DFT results

[r2SCAN meta-GGA] Sn6Tl6CdCs6 (R-3): D_calc = 5.96 g/cc, crystal binding energy relative to isolated atoms = 2.18 eV atom⁻¹
[r2SCAN+rVV10] non-crystalline (Ta2O5)0.385(HfO2)0.369(La2O3)0.154(WO3)0.092 (remark: a learned potential made the glass): material density = 7.659 g/cc, Young modulus = 87.034 GPa, mean cationic coordination number ⟨CN⟩ = 6.106, mean bond length ⟨d⟩ = 2.129 Å, ΔE_form = -3.286 eV atom⁻¹
[r2SCAN+rVV10] Bi2Te (P-3m1): D_calc = 9.05 g/cc, E_compound − E_competing phases = 148 meV/atom, crystal binding energy relative to isolated atoms = 2.54 eV atom⁻¹, density of states at the Fermi energy = 0.61 per eV per atom
[DFT (PBEsol)] BiNaKRb (F-43m): D_calc = 4.162 g/cc, mean nearest-neighbour distance = 3.588 Å, a = 8.287 Å, avg. NN distance at the Bi site (8 neighbors) = 3.588 Å
[r2SCAN+rVV10] non-crystalline Si0.53Al0.47O1.24N0.35 (remark: a learned potential made the glass): material density = 2.83 g/cc
[r2SCAN+rVV10] non-crystalline Si0.69Ba0.31O0.676N0.676 (remark: a learned potential made the glass): material density = 3.86 g/cc
[DFT (PBEsol)] Zn2AlMo3V6 (Immm): D_calc = 7.579 g/cc, mean nearest-neighbour distance = 2.600 Å, a = 4.265 Å, b-axis lattice constant = 6.038 Å, c = 12.78 Å, mean bond length at the Al site for 8-fold coordination = 2.631 Å
[r2SCAN+rVV10] stannite Cu2CdSiTe4 (I-42m): D_calc = 5.86 g/cc, E_compound − E_competing phases = 8 meV/atom, crystal binding energy relative to isolated atoms = 3.26 eV atom⁻¹ [measured: density 5.8811 g/cm³ (tetragonal, calculated from X-ray cell)]
[a learned potential] non-crystalline (Ta2O5)0.338(Al2O3)0.2(SiO2)0.308(TiO2)0.154: mass density ρm = 4.703 g/cc, number density n = 67.093 atoms/nm³, mean cationic coordination number = 4.729
[r2SCAN meta-GGA] N8Te6 (R-3), spin polarization neglected: D_calc = 5.72 g/cc, crystal binding energy relative to isolated atoms = 2.71 eV atom⁻¹
[r2SCAN+rVV10] NaSiP (P63mc): D_calc = 2.24 g/cc, E_compound − E_competing phases = 90 meV/atom, crystal binding energy relative to isolated atoms = 3.52 eV atom⁻¹
[r2SCAN meta-GGA] In2Ir3NiCo (P3): D_calc = 13.27 g/cc, E_compound − E_competing phases = 120 meV/atom, crystal binding energy relative to isolated atoms = 5.09 eV atom⁻¹, density of states at the Fermi energy = 0.74 per eV per atom
[r2SCAN meta-GGA] Y2MoFe3 (R-3m): D_calc = 7.00 g/cc, E_compound − E_competing phases = 106 meV/atom, crystal binding energy relative to isolated atoms = 4.55 eV atom⁻¹, density of states at the Fermi energy = 0.90 per eV per atom
[r2SCAN+U] UVB2O6 (R-3): D_calc = 6.10 g/cc
[r2SCAN+rVV10] non-crystalline (Ta2O5)0.504(GeO2)0.361(BaO)0.135 (remark: a learned potential made the glass): material density = 6.71 g/cc
[r2SCAN meta-GGA] Sr3In4Ge4 (Immm) (remark: elastically unstable): D_calc = 5.69 g/cc
[r2SCAN meta-GGA] Nb2MoRu (P4/mmm): D_calc = 9.778 g/cc, mean nearest-neighbour distance = 2.759 Å, a = 3.194 Å, c = 6.375 Å, avg. NN distance at the Ru site (14 neighbors) = 2.953 Å
[r2SCAN+U+rVV10] CuGeO3 (C2/m): D_calc = 4.96 g/cc, E_compound − E_competing phases = 67 meV/atom [measured: CuGeO3 (Pmma): density 5.1 g/cm³ (300 K)]
[r2SCAN+rVV10] GaSc2S (Cmcm): D_calc = 4.29 g/cc, E_compound − E_competing phases = -22 meV/atom, crystal binding energy relative to isolated atoms = 5.08 eV atom⁻¹, density of states at the Fermi energy = 0.42 per eV per atom
[r2SCAN meta-GGA] Ti5Re24 (I-43m), no spin: D_calc = 17.70 g/cc, crystal binding energy relative to isolated atoms = 7.31 eV atom⁻¹, density of states at the Fermi energy = 0.868 per eV per atom
[r2SCAN meta-GGA] MoCrMg2N4 (P-3m1), periodic 2/2 multilayer: D_calc = 5.733 g/cc, mean nearest-neighbour distance = 2.080 Å, a = 2.856 Å, c = 20.71 Å, mean bond length at the Mo site for 6-fold coordination = 2.100 Å, mean bond length at the Cr site for 6-fold coordination = 2.030 Å
[r2SCAN+rVV10] amorphous Ge29Se71 (remark: a learned potential made the glass): material density = 4.09 g/cc
[r2SCAN meta-GGA] Ni4AlGe3 (R3): D_calc = 8.02 g/cc, E_compound − E_competing phases = 118 meV/atom, crystal binding energy relative to isolated atoms = 4.48 eV atom⁻¹, density of states at the Fermi energy = 0.41 per eV per atom
[r2SCAN+rVV10] In2AlP3 (Imm2): D_calc = 4.09 g/cc, E_compound − E_competing phases = 5 meV/atom, crystal binding energy relative to isolated atoms = 3.75 eV atom⁻¹